Formula; Space group; Method; Result
Be2MnF6; C2; GGA-PBE; "unit cell volume 627.1 Å³; number of formula units Z 4"
Hf3GaO; Cmcm; r²SCAN; unit cell volume (Z = 4) 324.5 Å³
RuFeS4; P2/m; SevenNet-l3i5 (machine-learned potential); unit cell volume (6 atoms) 86.86 Å³
Rb4SeTe; R-3m; vdW-DF3-opt1; "unit cell volume (hexagonal axes) 816.2 Å³; number of formula units Z 3; volume per atom 45.34 Å³"